Computed values

| Formula | Space group | Case | experiment | Theory | Remark | Result |
|---|---|---|---|---|---|---|
| AgInZrSe3 (silver indium zirconium selenide) | P21/m | - | - | GGA-PBEsol | - | softest optical mode frequency at q = 0 (negative if unstable) 35.62 cm⁻¹ |
| cubic perovskite BaMoO3 | Pm-3m | +3.6% biaxial strain in the (001) plane, other dimensions held | - | PET-MAD-S 1.6 (machine-learned potential) | - | softest optical mode frequency at q = 0 (negative if unstable) 120.7 cm⁻¹ |
| intermetallic CoPt6Ni5 | Cmmm | - | - | PET-OMat-S (machine-learned potential) | - | softest optical mode frequency at q = 0 (negative if unstable) 77.06 cm⁻¹ |
| intermetallic NbIr3 | Pm-3m | - | - | HSE | - | softest optical mode frequency at q = 0 (negative if unstable) 143.5 cm⁻¹ |
| B2 MnPd | Pm-3m | (110) in-plane biaxial strain of -2% | - | PET-OMat-S (machine-learned potential) | not the ground state | softest optical mode frequency at q = 0 (negative if unstable) 189.6 cm⁻¹ |
| intermetallic Mg2YZn4 | I4/mmm | - | - | GGA-PBEsol | - | softest optical mode frequency at q = 0 (negative if unstable) 49.44 cm⁻¹ |
| C15b MgCu4Sn | - | (001) in-plane biaxial strain of +1% | - | r²SCAN | - | softest optical mode frequency at q = 0 (negative if unstable) 75.62 cm⁻¹ |
| Ba2La4SO7 | R3m | +4.5% biaxial strain in the (0001) plane, other dimensions held | - | r²SCAN | - | softest optical mode frequency at q = 0 (negative if unstable) 46.76 cm⁻¹ |
| Au2GeO3 | Cc | - | - | GGA-PBEsol | - | softest optical mode frequency at q = 0 (negative if unstable) 41.09 cm⁻¹ |
| Ba2Ag5LaSe5S | Cm | - | - | GGA-PBEsol | - | softest optical mode frequency at q = 0 (negative if unstable) 34.70 cm⁻¹ |
| Zr3SSeTe4 | P3m1 | (0001) in-plane biaxial strain of -2% | - | rVV10 | - | softest optical mode frequency at q = 0 (negative if unstable) 19.33 cm⁻¹ |
| GaAlS3 | Cc | +1.5% uniaxial strain along [001] | - | GGA-PBEsol | - | softest optical mode frequency at q = 0 (negative if unstable) 73.58 cm⁻¹; one-third of the trace of the high-frequency dielectric tensor 5.663; n_avg (long-wavelength limit, mean over directions) 2.380 |
| Ga4AlPAs4 | R3m | - | - | GFN1-xTB (tight binding) | - | softest optical mode frequency at q = 0 (negative if unstable) 38.44 cm⁻¹ |
| SiBr3 | R-3 | at 3 GPa | - | r2SCAN+D3(BJ) | - | softest optical mode frequency at q = 0 (negative if unstable) 43.19 cm⁻¹ |
| CsNbOBrCl3 | P1 | on the lattice of CsVOBrCl3 | - | PET-OMAD-S (machine-learned potential) | - | softest optical mode frequency at q = 0 (negative if unstable) 44.56 cm⁻¹ |
| hcp Ru | P63/mmc | -1.5% uniaxial strain along [0001] | - | DFT-LDA | - | softest optical mode frequency at q = 0 (negative if unstable) 210.9 cm⁻¹ |
| CoIr3Sb4Te4 | R3 | - | - | GGA-PBEsol | - | softest optical mode frequency at q = 0 (negative if unstable) 88.52 cm⁻¹ |
| InAl4SbAs4 | R3m | - | - | GGA-PBEsol | - | softest optical mode frequency at q = 0 (negative if unstable) 36.54 cm⁻¹ |
| two-layer pseudowollastonite (calcium metasilicate) | - | under uniaxial strain of -1.2% in the [001] direction | unstrained CaSiO3 (pseudowollastonite, C2/c): refractive index = 1.611 (at 589 nm) | GGA-PBEsol | - | softest optical mode frequency at q = 0 (negative if unstable) 60.68 cm⁻¹; one-third of the trace of the high-frequency dielectric tensor 2.909; n_avg (long-wavelength limit, mean over directions) 1.706 |
| zinc telluride | P6422 | under uniaxial strain of +2.25% in the [0001] direction | - | WC | - | softest optical mode frequency at q = 0 (negative if unstable) 43.49 cm⁻¹ |
| La2Au | P-3m1 | - | - | r²SCAN | - | softest optical mode frequency at q = 0 (negative if unstable) 50.96 cm⁻¹ |
| BaRh2Sb2 (barium rhodium antimonide) | I4/mmm | - | - | r²SCAN | - | softest optical mode frequency at q = 0 (negative if unstable) 79.45 cm⁻¹ |
| intermetallic TiRuCoGa | F-43m | - | - | SevenNet-0 (machine-learned potential) | - | softest optical mode frequency at q = 0 (negative if unstable) 113.2 cm⁻¹ |
| carbon dioxide | P42/mnm | 3 GPa | - | HSE06+D3 | - | softest optical mode frequency at q = 0 (negative if unstable) 126.1 cm⁻¹ |
| MgCd2ZnSe4 (magnesium cadmium zinc selenide) | R3m | - | - | GGA-PBEsol | - | softest optical mode frequency at q = 0 (negative if unstable) 28.57 cm⁻¹ |
| CuSn2GaO4 (copper tin gallium oxide) | C2/m | under uniaxial strain of +3% in the [001] direction | - | HSE | - | softest optical mode frequency at q = 0 (negative if unstable) 75.31 cm⁻¹ |
| Bi4O7 (bismuth oxide) | P-1 | (001) in-plane biaxial strain of -1% | - | r²SCAN | - | softest optical mode frequency at q = 0 (negative if unstable) 53.69 cm⁻¹; one-third of the trace of the high-frequency dielectric tensor 6.135; n_avg (long-wavelength limit, mean over directions) 2.477 |
| L21 CrCo2Al | - | (001) in-plane biaxial strain of -1% | - | r²SCAN | - | softest optical mode frequency at q = 0 (negative if unstable) 245.0 cm⁻¹ |
| aluminum monotelluride | R-3m | - | - | rev-vdW-DF2 | - | softest optical mode frequency at q = 0 (negative if unstable) 48.76 cm⁻¹; κL along the c axis at 300 K 1.544 W/(m K) |
| Ba4RhAsBrCl | P2/m | under uniaxial strain of +2% in the [010] direction | - | r2SCAN+D3(BJ) | - | softest optical mode frequency at q = 0 (negative if unstable) 27.54 cm⁻¹ |
| intermetallic TaPd2 | Immm | - | - | GGA-PBEsol | - | softest optical mode frequency at q = 0 (negative if unstable) 121.8 cm⁻¹; electron-phonon coupling parameter 0.420; average distance an electron travels between collisions at 300 K 8.312 nm |
| Na2LaBiTe4 (sodium lanthanum bismuth telluride) | P2/m | - | - | r²SCAN | - | softest optical mode frequency at q = 0 (negative if unstable) 34.40 cm⁻¹; one-third of the trace of the high-frequency dielectric tensor 8.533; n_avg (long-wavelength limit, mean over directions) 2.921 |